Computed values

Task: estimate the BEEF-vdW result for HgZn₂SeTe₂ (Imm2).
Answer: cell volume 367.4 Å³ and number of formula units Z 2